Computed values

At the r²SCAN level, interstitial molybdenum diffusion in corundum Al₂O₃ (doubly positive, unpaired electrons: 2) (remark: 1 of the search's elastic bands or relaxations gave no result, which could hide a lower path; this method missed its lab check) shows a [0 0 1] migration barrier of 3.48 eV.
According to RPA+ on HSE06's orbitals, He migration by the interstitial mechanism in CdTe (zinc-blende, charge 0) (remark: this method missed its lab check) has a migration energy for three-dimensional diffusion of 0.41 eV.
At the r²SCAN level, In migration by the interstitial mechanism in BN (zinc-blende, charge +3) (remark: In r2SCAN a form with the displaced host atom further from the guest, or the host further rearranged, lies up to 0.3 eV below the lowest compact form; this method missed its lab check) shows a migration energy for three-dimensional diffusion of 4.78 eV.
According to HSE06, interstitial indium diffusion in ZnTe (triply positive) (remark: In r2SCAN a form with the displaced host atom further from the guest, or the host further rearranged, lies up to 0.9 eV below the lowest compact form) has a migration barrier in all three dimensions of 0.64 eV.
At the HSE06 level, Au migration by the interstitial mechanism in BAs (zinc-blende, charge -1) (remark: this method missed its lab check) shows a barrier height for (1 1 1̄) in-plane migration of 1.78 eV.
At the r²SCAN level, Ca migration by the vacancy mechanism in ZnO (wurtzite, on Zn's site, paired with a vacancy of Zn, charge -2) (remark: this method missed its lab check) shows a barrier height for (0 0 1) in-plane migration of 1.17 eV.
According to r²SCAN, interstitial sulfur diffusion in α-quartz SiO₂ (space group P3₂21, #154) (doubly negative) has a [0 0 1] migration barrier of 0.46 eV and an upper bound to the energy barrier for migration in three dimensions of 0.57 eV.
At the CCSD(T) embedded in RPA+ level, Cu migration by the interstitial mechanism in Y3Al5O12 (garnet, charge +1) (remark: this method missed its lab check) shows a migration energy for three-dimensional diffusion of 0.47 eV.
According to r²SCAN on a learned potential's paths, boron vacancy hopping in CrB-type MnB (path: the easiest) has an E_mig of 0.97 eV.